When tetragonal ZnAu3Sr2Sb4 (space group P-4m2, No. 115) is calculated with r²SCAN+rVV10, the energy above the convex hull is 103 meV per atom, the cohesive energy (E_coh) is 3.36 eV atom⁻¹, the DOS at E_F is 0.20 per eV per atom, the bare electronic specific heat coefficient γ is 4.6 mJ/(mol K²), the crystal density is 8.63 g cm⁻³ and the formation energy with SOC is -0.546 eV atom⁻¹.

We ran DFT (r2SCAN) on hexagonal SnAuTi (space group P6_3mc, No. 186) and found that its energy above the convex hull is 112 meV per atom, its cohesive energy (E_coh) is 4.05 eV atom⁻¹, its DOS at E_F is 0.28 per eV per atom, its bare electronic specific heat coefficient γ is 1.98 mJ/(mol K²), its crystal density is 10.23 g cm⁻³ and its formation energy with SOC is -0.279 eV atom⁻¹.